When an ultrathin sheet of ZrSe2 in P6_3mc, No. 186 (4L) is calculated with r²SCAN+rVV10, the cleavage energy is 0.29 J/m².